{"compound": "F6 Mg1 Pt1", "space_group": "#148", "system": "electrons in the conduction band", "method": "HSE06 with spin–orbit coupling", "Seebeck coefficient at 300 K (doping 1e+18 per cm³) [μV/K]": -762, "Seebeck coefficient at 300 K (doping 1e+19 per cm³) [μV/K]": -564, "Seebeck coefficient at 300 K (doping 1e+20 per cm³) [μV/K]": -366, "Seebeck coefficient at 300 K (doping 1e+21 per cm³) [μV/K]": -176}
{"compound": "Ba3Sr3Sb2N2", "space_group": "P63/mmc", "system": "electrons", "method": "HSE06 with spin–orbit coupling", "Seebeck coefficient at 300 K (doping 1e+18 per cm³) [μV/K]": -456, "Seebeck coefficient at 300 K (doping 1e+19 per cm³) [μV/K]": -264, "Seebeck coefficient at 300 K (doping 1e+20 per cm³) [μV/K]": -107}
{"compound": "AgCu2SbSe4", "space_group": "I-42m", "system": "electrons", "method": "r²SCAN with spin–orbit coupling", "remark": "The undoped crystal's own electrons and holes change the coefficient by 10 μV/K or more up to 10²⁰ per cm³ at 300 K, up to 10²⁰ at 600 K and up to 10²¹ at 900 K, and the second set's often at heavier doping and lower temperature too. Those values, of which some even have their sign reversed, hang on the overlap, and on giving electrons and holes the same relaxation time. r2SCAN can close a real gap", "Seebeck coefficient at 300 K (doping 1e+18 per cm³) [μV/K]": -8, "Seebeck coefficient at 300 K (doping 1e+19 per cm³) [μV/K]": -21, "Seebeck coefficient at 300 K (doping 1e+20 per cm³) [μV/K]": -73, "Seebeck coefficient at 300 K (doping 1e+21 per cm³) [μV/K]": -33}
{"compound": "tetragonal Ruddlesden-Popper Sr3Hf2O7", "system": "hole-type charge carriers", "method": "HSE06 with spin–orbit coupling", "Seebeck coefficient at 300 K (doping 1e+18 per cm³) [μV/K]": 619, "Seebeck coefficient at 300 K (doping 1e+19 per cm³) [μV/K]": 421, "Seebeck coefficient at 300 K (doping 1e+20 per cm³) [μV/K]": 229, "Seebeck coefficient at 300 K (doping 1e+21 per cm³) [μV/K]": 99}
{"compound": "Cd1 Cu1 Ga1 S3", "space_group": "#8", "system": "electrons in the conduction band", "method": "r²SCAN with spin–orbit coupling", "remark": "The undoped crystal's own electrons and holes change the coefficient by 10 μV/K or more up to 10¹⁸ per cm³ at 900 K, and the second set's often at heavier doping and lower temperature too. Those values hang on the gap, and on giving electrons and holes the same relaxation time. r2SCAN usually makes a gap too narrow. HSE06 gives these bands a gap of 1.42 eV", "Seebeck coefficient at 300 K (doping 1e+18 per cm³) [μV/K]": -252, "Seebeck coefficient at 300 K (doping 1e+19 per cm³) [μV/K]": -95, "Seebeck coefficient at 300 K (doping 1e+20 per cm³) [μV/K]": -28}
{"compound": "Mg4 N12 P6 Te1", "space_group": "#217", "system": "hole-type charge carriers", "method": "r²SCAN with spin–orbit coupling", "Seebeck coefficient at 300 K (doping 1e+18 per cm³) [μV/K]": 650, "Seebeck coefficient at 300 K (doping 1e+19 per cm³) [μV/K]": 452, "Seebeck coefficient at 300 K (doping 1e+20 per cm³) [μV/K]": 260, "Seebeck coefficient at 300 K (doping 1e+21 per cm³) [μV/K]": 103}
{"compound": "NiAs-type MgSe", "system": "electrons in the conduction band", "method": "HSE06 with spin–orbit coupling", "Seebeck coefficient at 300 K (doping 1e+18 per cm³) [μV/K]": -434, "Seebeck coefficient at 300 K (doping 1e+19 per cm³) [μV/K]": -242, "Seebeck coefficient at 300 K (doping 1e+20 per cm³) [μV/K]": -86, "Seebeck coefficient at 300 K (doping 1e+21 per cm³) [μV/K]": -43}
{"compound": "Bi1 Co2 Ga1 Nb2", "space_group": "#122", "system": "electrons in the conduction band", "method": "r²SCAN with spin–orbit coupling", "remark": "The undoped crystal's own electrons and holes change the coefficient by 10 μV/K or more up to 10¹⁹ per cm³ at 900 K, and the second set's often at heavier doping and lower temperature too. Those values hang on the gap, and on giving electrons and holes the same relaxation time. HSE06 gives these bands a gap of 1.25 eV", "Seebeck coefficient at 300 K (doping 1e+18 per cm³) [μV/K]": -647, "Seebeck coefficient at 300 K (doping 1e+19 per cm³) [μV/K]": -450, "Seebeck coefficient at 300 K (doping 1e+20 per cm³) [μV/K]": -261, "Seebeck coefficient at 300 K (doping 1e+21 per cm³) [μV/K]": -101}
{"compound": "P3 Sb1 Sn2 Zn2", "space_group": "#5", "system": "hole-type charge carriers", "method": "HSE06 with spin–orbit coupling", "Seebeck coefficient at 300 K (doping 1e+18 per cm³) [μV/K]": 366, "Seebeck coefficient at 300 K (doping 1e+19 per cm³) [μV/K]": 191, "Seebeck coefficient at 300 K (doping 1e+20 per cm³) [μV/K]": 92, "Seebeck coefficient at 300 K (doping 1e+21 per cm³) [μV/K]": 38}
{"compound": "Ba2 La1 O6 Ta1", "space_group": "#12", "system": "hole-type charge carriers", "method": "HSE06 with spin–orbit coupling", "Seebeck coefficient at 300 K (doping 1e+18 per cm³) [μV/K]": 758, "Seebeck coefficient at 300 K (doping 1e+19 per cm³) [μV/K]": 559, "Seebeck coefficient at 300 K (doping 1e+20 per cm³) [μV/K]": 362, "Seebeck coefficient at 300 K (doping 1e+21 per cm³) [μV/K]": 170}
{"compound": "Be1 Sb2 Sn1", "space_group": "#122", "system": "electrons in the conduction band", "method": "HSE06 with spin–orbit coupling", "Seebeck coefficient at 300 K (doping 1e+18 per cm³) [μV/K]": -404, "Seebeck coefficient at 300 K (doping 1e+19 per cm³) [μV/K]": -214, "Seebeck coefficient at 300 K (doping 1e+20 per cm³) [μV/K]": -76, "Seebeck coefficient at 300 K (doping 1e+21 per cm³) [μV/K]": -34}
{"compound": "Ba1 S4 Sc2", "space_group": "#62", "system": "hole-type charge carriers", "method": "r²SCAN with spin–orbit coupling", "Seebeck coefficient at 300 K (doping 1e+18 per cm³) [μV/K]": 498, "Seebeck coefficient at 300 K (doping 1e+19 per cm³) [μV/K]": 303, "Seebeck coefficient at 300 K (doping 1e+20 per cm³) [μV/K]": 133, "Seebeck coefficient at 300 K (doping 1e+21 per cm³) [μV/K]": 48}
{"compound": "La2 Mg1 O6 Pt1", "space_group": "#148", "system": "hole-type charge carriers", "method": "r²SCAN with spin–orbit coupling", "Seebeck coefficient at 300 K (doping 1e+18 per cm³) [μV/K]": 722, "Seebeck coefficient at 300 K (doping 1e+19 per cm³) [μV/K]": 523, "Seebeck coefficient at 300 K (doping 1e+20 per cm³) [μV/K]": 326, "Seebeck coefficient at 300 K (doping 1e+21 per cm³) [μV/K]": 142}
{"compound": "Ba6 Hf1 O8", "space_group": "#225", "system": "hole-type charge carriers", "method": "r²SCAN with spin–orbit coupling", "Seebeck coefficient at 300 K (doping 1e+18 per cm³) [μV/K]": 643, "Seebeck coefficient at 300 K (doping 1e+19 per cm³) [μV/K]": 448, "Seebeck coefficient at 300 K (doping 1e+20 per cm³) [μV/K]": 277, "Seebeck coefficient at 300 K (doping 1e+21 per cm³) [μV/K]": 138}
{"compound": "Mo1 O6 Sr3", "space_group": "#14", "system": "electrons in the conduction band", "method": "r²SCAN with spin–orbit coupling", "Seebeck coefficient at 300 K (doping 1e+18 per cm³) [μV/K]": -561, "Seebeck coefficient at 300 K (doping 1e+19 per cm³) [μV/K]": -366, "Seebeck coefficient at 300 K (doping 1e+20 per cm³) [μV/K]": -197, "Seebeck coefficient at 300 K (doping 1e+21 per cm³) [μV/K]": -82}
{"compound": "Na1 O2 Tl1", "space_group": "#166", "system": "hole-type charge carriers", "method": "r²SCAN with spin–orbit coupling", "remark": "The undoped crystal's own electrons and holes change the coefficient by 10 μV/K or more up to 10¹⁹ per cm³ at 900 K, and the second set's often at heavier doping and lower temperature too. Those values hang on the gap, and on giving electrons and holes the same relaxation time. r2SCAN usually makes a gap too narrow. HSE06 gives these bands a gap of 1.80 eV", "Seebeck coefficient at 300 K (doping 1e+18 per cm³) [μV/K]": 648, "Seebeck coefficient at 300 K (doping 1e+19 per cm³) [μV/K]": 453, "Seebeck coefficient at 300 K (doping 1e+20 per cm³) [μV/K]": 277, "Seebeck coefficient at 300 K (doping 1e+21 per cm³) [μV/K]": 177}
{"compound": "Sn2O3", "space_group": "C2/m", "system": "holes", "method": "r²SCAN with spin–orbit coupling", "Seebeck coefficient at 300 K (doping 1e+18 per cm³) [μV/K]": 639, "Seebeck coefficient at 300 K (doping 1e+19 per cm³) [μV/K]": 441, "Seebeck coefficient at 300 K (doping 1e+20 per cm³) [μV/K]": 246, "Seebeck coefficient at 300 K (doping 1e+21 per cm³) [μV/K]": 73}
{"compound": "In2SeS2", "space_group": "P-3m1", "system": "electrons", "method": "HSE06 with spin–orbit coupling", "Seebeck coefficient at 300 K (doping 1e+18 per cm³) [μV/K]": -426, "Seebeck coefficient at 300 K (doping 1e+19 per cm³) [μV/K]": -233, "Seebeck coefficient at 300 K (doping 1e+20 per cm³) [μV/K]": -81}
{"compound": "As3 Ba2 Mg2", "space_group": "#12", "system": "electrons in the conduction band", "method": "r²SCAN with spin–orbit coupling", "remark": "The undoped crystal's own electrons and holes change the coefficient by 10 μV/K or more up to 10¹⁸ per cm³ at 600 K and up to 10¹⁹ at 900 K, and the second set's often at heavier doping and lower temperature too. Those values hang on the gap, and on giving electrons and holes the same relaxation time. r2SCAN usually makes a gap too narrow", "Seebeck coefficient at 300 K (doping 1e+18 per cm³) [μV/K]": -529, "Seebeck coefficient at 300 K (doping 1e+19 per cm³) [μV/K]": -331, "Seebeck coefficient at 300 K (doping 1e+20 per cm³) [μV/K]": -139}
{"compound": "Li4 Nb1 O12 Ta3", "space_group": "#146", "system": "hole-type charge carriers", "method": "r²SCAN with spin–orbit coupling", "Seebeck coefficient at 300 K (doping 1e+18 per cm³) [μV/K]": 727, "Seebeck coefficient at 300 K (doping 1e+19 per cm³) [μV/K]": 530, "Seebeck coefficient at 300 K (doping 1e+20 per cm³) [μV/K]": 338, "Seebeck coefficient at 300 K (doping 1e+21 per cm³) [μV/K]": 178}
{"compound": "Ag1 Ba1 La1 S2 Te1", "space_group": "#63", "system": "hole-type charge carriers", "method": "r²SCAN with spin–orbit coupling", "Seebeck coefficient at 300 K (doping 1e+18 per cm³) [μV/K]": 546, "Seebeck coefficient at 300 K (doping 1e+19 per cm³) [μV/K]": 348, "Seebeck coefficient at 300 K (doping 1e+20 per cm³) [μV/K]": 155, "Seebeck coefficient at 300 K (doping 1e+21 per cm³) [μV/K]": 26}
{"compound": "InAlP2", "space_group": "P-4m2", "system": "holes", "method": "HSE06 with spin–orbit coupling", "Seebeck coefficient at 300 K (doping 1e+18 per cm³) [μV/K]": 473, "Seebeck coefficient at 300 K (doping 1e+19 per cm³) [μV/K]": 285, "Seebeck coefficient at 300 K (doping 1e+20 per cm³) [μV/K]": 129, "Seebeck coefficient at 300 K (doping 1e+21 per cm³) [μV/K]": 50}
{"compound": "Ba1 O6 Te1 Ti1", "space_group": "#149", "system": "hole-type charge carriers", "method": "HSE06 with spin–orbit coupling", "Seebeck coefficient at 300 K (doping 1e+18 per cm³) [μV/K]": 700, "Seebeck coefficient at 300 K (doping 1e+19 per cm³) [μV/K]": 502, "Seebeck coefficient at 300 K (doping 1e+20 per cm³) [μV/K]": 310, "Seebeck coefficient at 300 K (doping 1e+21 per cm³) [μV/K]": 141}
{"compound": "Au1 Ir1 Se2", "space_group": "#166", "system": "hole-type charge carriers", "method": "HSE06 with spin–orbit coupling", "Seebeck coefficient at 300 K (doping 1e+18 per cm³) [μV/K]": 614, "Seebeck coefficient at 300 K (doping 1e+19 per cm³) [μV/K]": 416, "Seebeck coefficient at 300 K (doping 1e+20 per cm³) [μV/K]": 218, "Seebeck coefficient at 300 K (doping 1e+21 per cm³) [μV/K]": 50}
{"compound": "F4 Te1", "space_group": "#19", "system": "electrons in the conduction band", "method": "HSE06 with spin–orbit coupling", "Seebeck coefficient at 300 K (doping 1e+18 per cm³) [μV/K]": -610, "Seebeck coefficient at 300 K (doping 1e+19 per cm³) [μV/K]": -414, "Seebeck coefficient at 300 K (doping 1e+20 per cm³) [μV/K]": -231, "Seebeck coefficient at 300 K (doping 1e+21 per cm³) [μV/K]": -89}
{"compound": "Cu2 Sn1 Te3", "space_group": "#44", "system": "hole-type charge carriers", "method": "HSE06 with spin–orbit coupling", "Seebeck coefficient at 300 K (doping 1e+18 per cm³) [μV/K]": -20, "Seebeck coefficient at 300 K (doping 1e+19 per cm³) [μV/K]": 19, "Seebeck coefficient at 300 K (doping 1e+20 per cm³) [μV/K]": 73, "Seebeck coefficient at 300 K (doping 1e+21 per cm³) [μV/K]": 29}
{"compound": "Li2 O3 Pb1", "space_group": "#15", "system": "electrons in the conduction band", "method": "HSE06 with spin–orbit coupling", "Seebeck coefficient at 300 K (doping 1e+18 per cm³) [μV/K]": -377, "Seebeck coefficient at 300 K (doping 1e+19 per cm³) [μV/K]": -189, "Seebeck coefficient at 300 K (doping 1e+20 per cm³) [μV/K]": -57}
{"compound": "B1 F1 H4 N1 O4 P1", "space_group": "#198", "system": "hole-type charge carriers", "method": "r²SCAN with spin–orbit coupling", "remark": "The holes are so heavy that they may hop rather than move in bands, which the calculation assumes", "Seebeck coefficient at 300 K (doping 1e+18 per cm³) [μV/K]": 816, "Seebeck coefficient at 300 K (doping 1e+19 per cm³) [μV/K]": 618, "Seebeck coefficient at 300 K (doping 1e+20 per cm³) [μV/K]": 419, "Seebeck coefficient at 300 K (doping 1e+21 per cm³) [μV/K]": 216}
{"compound": "La6 Mo1 O12", "space_group": "#148", "system": "hole-type charge carriers", "method": "HSE06 with spin–orbit coupling", "remark": "The holes are so heavy that they may hop rather than move in bands, which the calculation assumes", "Seebeck coefficient at 300 K (doping 1e+18 per cm³) [μV/K]": 785, "Seebeck coefficient at 300 K (doping 1e+19 per cm³) [μV/K]": 587, "Seebeck coefficient at 300 K (doping 1e+20 per cm³) [μV/K]": 388, "Seebeck coefficient at 300 K (doping 1e+21 per cm³) [μV/K]": 192}
{"compound": "Ag2 O7 S2", "space_group": "#2", "system": "electrons in the conduction band", "method": "HSE06 with spin–orbit coupling", "Seebeck coefficient at 300 K (doping 1e+18 per cm³) [μV/K]": -406, "Seebeck coefficient at 300 K (doping 1e+19 per cm³) [μV/K]": -215, "Seebeck coefficient at 300 K (doping 1e+20 per cm³) [μV/K]": -70}
{"compound": "Ge3 La2 Zn6", "space_group": "#189", "system": "hole-type charge carriers", "method": "HSE06 with spin–orbit coupling", "Seebeck coefficient at 300 K (doping 1e+18 per cm³) [μV/K]": -35, "Seebeck coefficient at 300 K (doping 1e+19 per cm³) [μV/K]": -34, "Seebeck coefficient at 300 K (doping 1e+20 per cm³) [μV/K]": -31, "Seebeck coefficient at 300 K (doping 1e+21 per cm³) [μV/K]": 38}
{"compound": "Sr2CeO4", "space_group": "Pbam", "system": "holes", "method": "HSE06 with spin–orbit coupling", "Seebeck coefficient at 300 K (doping 1e+18 per cm³) [μV/K]": 642, "Seebeck coefficient at 300 K (doping 1e+19 per cm³) [μV/K]": 445, "Seebeck coefficient at 300 K (doping 1e+20 per cm³) [μV/K]": 256, "Seebeck coefficient at 300 K (doping 1e+21 per cm³) [μV/K]": 119}